HSE06 + SOC gives electrons in the conduction band of HgAg2SiTe3Se in Cm a S (600 K, doping 1e+18 cm⁻³) of -438 uV/K, a S (600 K, doping 1e+19 cm⁻³) of -258 uV/K and a S (600 K, doping 1e+20 cm⁻³) of -132 uV/K.

HSE06 + SOC gives electrons in the conduction band of ScAlB2O6 in R-3 a S (600 K, doping 1e+18 cm⁻³) of -805 uV/K, a S (600 K, doping 1e+19 cm⁻³) of -607 uV/K, a S (600 K, doping 1e+20 cm⁻³) of -409 uV/K and a S (600 K, doping 1e+21 cm⁻³) of -216 uV/K.

HSE06 + SOC gives p-type conduction in NbTe4 in P4/mcc a S (600 K, doping 1e+18 cm⁻³) of -11 uV/K, a S (600 K, doping 1e+19 cm⁻³) of -12 uV/K, a S (600 K, doping 1e+20 cm⁻³) of -12 uV/K and a S (600 K, doping 1e+21 cm⁻³) of -15 uV/K.

HSE06 + SOC gives electrons in the conduction band of IrLaBa3O6 in R-3c a S (600 K, doping 1e+18 cm⁻³) of -633 uV/K, a S (600 K, doping 1e+19 cm⁻³) of -435 uV/K, a S (600 K, doping 1e+20 cm⁻³) of -240 uV/K and a S (600 K, doping 1e+21 cm⁻³) of -75 uV/K.

r²SCAN + SOC predicts that p-type conduction in Bi2O6S in C2/c has a S (600 K, doping 1e+18 cm⁻³) of 701 uV/K, a S (600 K, doping 1e+19 cm⁻³) of 503 uV/K, a S (600 K, doping 1e+20 cm⁻³) of 306 uV/K and a S (600 K, doping 1e+21 cm⁻³) of 125 uV/K.

r²SCAN + SOC predicts that p-type conduction in Zn2GeS4 in I-42m has a S (600 K, doping 1e+18 cm⁻³) of 777 uV/K, a S (600 K, doping 1e+19 cm⁻³) of 578 uV/K, a S (600 K, doping 1e+20 cm⁻³) of 381 uV/K and a S (600 K, doping 1e+21 cm⁻³) of 193 uV/K.

HSE06 + SOC gives p-type conduction in TiCaF6 in Fm-3m (remark: The holes are so heavy that they may hop rather than move in bands, which the calculation assumes) a S (600 K, doping 1e+18 cm⁻³) of 880 uV/K, a S (600 K, doping 1e+19 cm⁻³) of 681 uV/K, a S (600 K, doping 1e+20 cm⁻³) of 483 uV/K and a S (600 K, doping 1e+21 cm⁻³) of 284 uV/K.

HSE06 + SOC gives p-type conduction in Cd4MgS5 in I-4 a S (600 K, doping 1e+18 cm⁻³) of 703 uV/K, a S (600 K, doping 1e+19 cm⁻³) of 505 uV/K, a S (600 K, doping 1e+20 cm⁻³) of 310 uV/K and a S (600 K, doping 1e+21 cm⁻³) of 134 uV/K.

r²SCAN + SOC predicts that holes in AuBr in P42/ncm has a S (600 K, doping 1e+18 cm⁻³) of 699 uV/K, a S (600 K, doping 1e+19 cm⁻³) of 501 uV/K, a S (600 K, doping 1e+20 cm⁻³) of 304 uV/K and a S (600 K, doping 1e+21 cm⁻³) of 116 uV/K.

HSE06 + SOC predicts that electrons in Zn2Sn2Sb3As in C2 has a S (600 K, doping 1e+18 cm⁻³) of -344 uV/K, a S (600 K, doping 1e+19 cm⁻³) of -209 uV/K and a S (600 K, doping 1e+20 cm⁻³) of -98 uV/K.

r²SCAN + SOC gives p-type conduction in beta-AlNaO2 a S (600 K, doping 1e+18 cm⁻³) of 833 uV/K, a S (600 K, doping 1e+19 cm⁻³) of 634 uV/K, a S (600 K, doping 1e+20 cm⁻³) of 436 uV/K and a S (600 K, doping 1e+21 cm⁻³) of 238 uV/K.

r²SCAN + SOC gives p-type conduction in hexagonal TiBaSe3 (remark: The undoped crystal's own electrons and holes change the coefficient by 10 μV/K or more up to 10²¹ per cm³ at 300 K, up to 10²¹ at 600 K and up to 10²¹ at 900 K, and the second set's often at heavier doping and lower temperature too. Those values, of which some even have their sign reversed, hang on the overlap, and on giving electrons and holes the same relaxation time. r2SCAN can close a real gap. HSE06 gives these bands no gap) a S (600 K, doping 1e+18 cm⁻³) of -13 uV/K, a S (600 K, doping 1e+19 cm⁻³) of -13 uV/K, a S (600 K, doping 1e+20 cm⁻³) of -7 uV/K and a S (600 K, doping 1e+21 cm⁻³) of 68 uV/K.

HSE06 + SOC predicts that electrons in the conduction band of NbYO4 in P2/c has a S (600 K, doping 1e+18 cm⁻³) of -735 uV/K, a S (600 K, doping 1e+19 cm⁻³) of -537 uV/K, a S (600 K, doping 1e+20 cm⁻³) of -340 uV/K and a S (600 K, doping 1e+21 cm⁻³) of -155 uV/K.

HSE06 + SOC predicts that electrons in the conduction band of Te3Se4 in C2/m has a S (600 K, doping 1e+18 cm⁻³) of 3 uV/K, a S (600 K, doping 1e+19 cm⁻³) of 3 uV/K, a S (600 K, doping 1e+20 cm⁻³) of 4 uV/K and a S (600 K, doping 1e+21 cm⁻³) of 17 uV/K.

r²SCAN + SOC gives electrons in the conduction band of SnHgCuAgS4 in I-4 (remark: The undoped crystal's own electrons and holes change the coefficient by 10 μV/K or more up to 10¹⁸ per cm³ at 300 K, up to 10¹⁹ at 600 K and up to 10¹⁹ at 900 K, and the second set's often at heavier doping and lower temperature too. Those values hang on the gap, and on giving electrons and holes the same relaxation time. r2SCAN usually makes a gap too narrow. HSE06 gives these bands a gap of 0.72 eV) a S (600 K, doping 1e+18 cm⁻³) of -66 uV/K and a S (600 K, doping 1e+19 cm⁻³) of -90 uV/K.

r²SCAN + SOC gives p-type conduction in Sb16Se21S3 in P-1 (remark: The undoped crystal's own electrons and holes change the coefficient by 10 μV/K or more up to 10¹⁸ per cm³ at 900 K, and the second set's often at heavier doping and lower temperature too. Those values hang on the gap, and on giving electrons and holes the same relaxation time. r2SCAN usually makes a gap too narrow) a S (600 K, doping 1e+18 cm⁻³) of 644 uV/K, a S (600 K, doping 1e+19 cm⁻³) of 446 uV/K, a S (600 K, doping 1e+20 cm⁻³) of 248 uV/K and a S (600 K, doping 1e+21 cm⁻³) of 61 uV/K.

HSE06 + SOC gives electrons in the conduction band of ScCu2YO2Se2 in P4mm a S (600 K, doping 1e+18 cm⁻³) of -638 uV/K, a S (600 K, doping 1e+19 cm⁻³) of -440 uV/K, a S (600 K, doping 1e+20 cm⁻³) of -245 uV/K and a S (600 K, doping 1e+21 cm⁻³) of -79 uV/K.

HSE06 + SOC gives electrons in the conduction band of TaYO4 in P2_1/c a S (600 K, doping 1e+18 cm⁻³) of -616 uV/K, a S (600 K, doping 1e+19 cm⁻³) of -418 uV/K, a S (600 K, doping 1e+20 cm⁻³) of -225 uV/K and a S (600 K, doping 1e+21 cm⁻³) of -57 uV/K.

HSE06 + SOC gives electrons in Cs2RbYF6 in Fm-3m a S (600 K, doping 1e+18 cm⁻³) of -489 uV/K, a S (600 K, doping 1e+19 cm⁻³) of -293 uV/K and a S (600 K, doping 1e+20 cm⁻³) of -120 uV/K.

HSE06 + SOC predicts that p-type conduction in ZnAg2SiSe4 in I-4 has a S (600 K, doping 1e+18 cm⁻³) of 724 uV/K, a S (600 K, doping 1e+19 cm⁻³) of 526 uV/K, a S (600 K, doping 1e+20 cm⁻³) of 332 uV/K and a S (600 K, doping 1e+21 cm⁻³) of 155 uV/K.

HSE06 + SOC predicts that p-type conduction in Sr3Si2As4 in C2/c has a S (600 K, doping 1e+18 cm⁻³) of 639 uV/K, a S (600 K, doping 1e+19 cm⁻³) of 443 uV/K, a S (600 K, doping 1e+20 cm⁻³) of 258 uV/K and a S (600 K, doping 1e+21 cm⁻³) of 96 uV/K.

r²SCAN + SOC gives electrons in the conduction band of K2NiF4-type MgK2F4 a S (600 K, doping 1e+18 cm⁻³) of -512 uV/K, a S (600 K, doping 1e+19 cm⁻³) of -315 uV/K and a S (600 K, doping 1e+20 cm⁻³) of -137 uV/K.

HSE06 + SOC gives electrons in the conduction band of MgB2O4 in C2/c a S (600 K, doping 1e+18 cm⁻³) of -517 uV/K, a S (600 K, doping 1e+19 cm⁻³) of -321 uV/K and a S (600 K, doping 1e+20 cm⁻³) of -143 uV/K.

r²SCAN + SOC predicts that electrons in the conduction band of LaHBr2 in P6_3/mmc (remark: The electrons are so heavy that they may hop rather than move in bands, which the calculation assumes) has a S (600 K, doping 1e+18 cm⁻³) of -869 uV/K, a S (600 K, doping 1e+19 cm⁻³) of -670 uV/K, a S (600 K, doping 1e+20 cm⁻³) of -472 uV/K and a S (600 K, doping 1e+21 cm⁻³) of -276 uV/K.

r²SCAN + SOC predicts that holes in Al2CO in R-3m (remark: The undoped crystal's own electrons and holes change the coefficient by 10 μV/K or more up to 10¹⁸ per cm³ at 900 K, and the second set's often at heavier doping and lower temperature too. Those values hang on the gap, and on giving electrons and holes the same relaxation time. r2SCAN usually makes a gap too narrow. HSE06 gives these bands a gap of 1.76 eV) has a S (600 K, doping 1e+18 cm⁻³) of 671 uV/K, a S (600 K, doping 1e+19 cm⁻³) of 473 uV/K, a S (600 K, doping 1e+20 cm⁻³) of 274 uV/K and a S (600 K, doping 1e+21 cm⁻³) of 83 uV/K.

HSE06 + SOC predicts that electrons in the conduction band of MoLa2O6 in I4_1/acd has a S (600 K, doping 1e+18 cm⁻³) of -720 uV/K, a S (600 K, doping 1e+19 cm⁻³) of -522 uV/K, a S (600 K, doping 1e+20 cm⁻³) of -324 uV/K and a S (600 K, doping 1e+21 cm⁻³) of -130 uV/K.

HSE06 + SOC predicts that holes in CaAlO(BO3) in Ccc2 (remark: The holes are so heavy that they may hop rather than move in bands, which the calculation assumes) has a S (600 K, doping 1e+18 cm⁻³) of 831 uV/K, a S (600 K, doping 1e+19 cm⁻³) of 632 uV/K, a S (600 K, doping 1e+20 cm⁻³) of 434 uV/K and a S (600 K, doping 1e+21 cm⁻³) of 240 uV/K.

r²SCAN + SOC gives p-type conduction in CdCuAgSiS4 in I-4 (remark: The undoped crystal's own electrons and holes change the coefficient by 10 μV/K or more up to 10¹⁸ per cm³ at 900 K, and the second set's often at heavier doping and lower temperature too. Those values hang on the gap, and on giving electrons and holes the same relaxation time. r2SCAN usually makes a gap too narrow. HSE06 gives these bands a gap of 2.10 eV) a S (600 K, doping 1e+18 cm⁻³) of 759 uV/K, a S (600 K, doping 1e+19 cm⁻³) of 561 uV/K, a S (600 K, doping 1e+20 cm⁻³) of 366 uV/K and a S (600 K, doping 1e+21 cm⁻³) of 184 uV/K.

HSE06 + SOC gives holes in CuIrSiS4 in Imma a S (600 K, doping 1e+18 cm⁻³) of 766 uV/K, a S (600 K, doping 1e+19 cm⁻³) of 568 uV/K, a S (600 K, doping 1e+20 cm⁻³) of 371 uV/K and a S (600 K, doping 1e+21 cm⁻³) of 182 uV/K.

HSE06 gives p-type conduction in hexagonal DyO3H3 in P6_3/m a S (600 K, doping 1e+18 cm⁻³) of 634 uV/K, a S (600 K, doping 1e+19 cm⁻³) of 437 uV/K, a S (600 K, doping 1e+20 cm⁻³) of 248 uV/K and a S (600 K, doping 1e+21 cm⁻³) of 114 uV/K.

r²SCAN + SOC gives electrons in Cu3AsS4 in P-43m (remark: The undoped crystal's own electrons and holes change the coefficient by 10 μV/K or more up to 10²¹ per cm³ at 300 K, up to 10²¹ at 600 K and up to 10²¹ at 900 K, and the second set's often at heavier doping and lower temperature too. Those values, of which some even have their sign reversed, hang on the overlap, and on giving electrons and holes the same relaxation time. r2SCAN can close a real gap. HSE06 gives these bands no gap) a S (600 K, doping 1e+18 cm⁻³) of 38 uV/K, a S (600 K, doping 1e+19 cm⁻³) of 38 uV/K, a S (600 K, doping 1e+20 cm⁻³) of 37 uV/K and a S (600 K, doping 1e+21 cm⁻³) of 22 uV/K.

HSE06 + SOC gives holes in Mg3Se2S in Cc a S (600 K, doping 1e+18 cm⁻³) of 723 uV/K, a S (600 K, doping 1e+19 cm⁻³) of 525 uV/K, a S (600 K, doping 1e+20 cm⁻³) of 329 uV/K and a S (600 K, doping 1e+21 cm⁻³) of 148 uV/K.